First-principles data

crystal; symmetry; theory; result
Ge₂SiC₂; R3m; DFT-PBEsol; "unit cell volume (hexagonal axes, 30 atoms) 391.6 Å³; volume per atom 13.05 Å³"
Tc₃MoZr₂; Cmcm; DFT (r2SCAN); unit cell volume (Z = 4) 415.9 Å³
La₃Sb₂S; Fddd; r2SCAN+rVV10; unit cell volume (96 atoms) 3026 Å³
ZnPtSr₂N; P4/mmm; DFT-PBEsol; unit cell volume (Z = 1) 109.5 Å³
Cu₂TlCsCl₄; I222; DFT (r2SCAN); unit cell volume (16 atoms) 490.5 Å³
NaSb; P2₁/c; PET-MAD-S 1.6+D3(BJ) (machine-learned potential); "unit cell volume 454.3 Å³; number of atoms in the cell 16"
InPS₄; I4̄; rev-vdW-DF2; "unit cell volume 290.4 Å³; number of atoms in the cell 12; volume per atom 24.20 Å³"
Mg₂Sc₆N; Fm3̄m; DFT (r2SCAN); "unit cell volume 762.5 Å³; number of formula units Z 4"
ZrHfS; P3m1; DFT (r2SCAN); unit cell volume (3 atoms) 59.43 Å³
KBi2; Fd-3m; r2SCAN+rVV10; "unit cell volume (Z = 8) 840.7 Å³; volume per atom 35.03 Å³"
Mo₃WC₄; Pmm2; DFT (LDA); "unit cell volume 80.57 Å³; number of formula units Z 1"
FeCoPtPd; Pmmm; MACE-MPA-0 (machine-learned potential); "unit cell volume 55.21 Å³; number of formula units Z 1"